DFT results

- Pb2ZrTiO6 in P4mm: GGA-PBE unit cell volume 142.4 Å³, number of atoms in the cell 10
- NaTaSeS in P-6m2: LDA unit cell volume 144.5 Å³, number of atoms in the cell 8, volume per atom 18.07 Å³
- LaNpTe6 in Amm2: r2SCAN+rVV10 unit cell volume (Z = 2) 504.5 Å³, volume per atom 31.53 Å³
- nickel in Fm-3m: HSE unit cell volume (4 atoms) 43.24 Å³, volume per atom 10.81 Å³
- Mg2SiGeO6 in P1: rigid-ion Morse (force field) (remark: doubtful: it relaxed to a cell whose proportions differ from the given one's by over 8%) unit cell volume 104.8 Å³, number of formula units Z 1
- La3YTeSe3At4 in Cm: rVV10 unit cell volume 945.5 Å³, number of atoms in the cell 24
- Sb3GaSe4Te2 in Cm: r2SCAN+D3(BJ) unit cell volume (Z = 2) 571.3 Å³, volume per atom 28.56 Å³
- cubic BaTiO3 in Pm-3m: MACE-MPA-0 (machine-learned potential) unit cell volume (Z = 1) 65.52 Å³
- Sc2InN3 in Immm: GGA-PBEsol unit cell volume (Z = 2) 140.0 Å³
- In3Sb2As in I4/mmm: PET-OMat-S (machine-learned potential) unit cell volume (Z = 2) 328.1 Å³
- Li3H3As2 in Pm: r2SCAN+D4 unit cell volume (Z = 1) 125.2 Å³
- BaYGa in P4/nmm: r²SCAN unit cell volume 208.2 Å³, number of formula units Z 2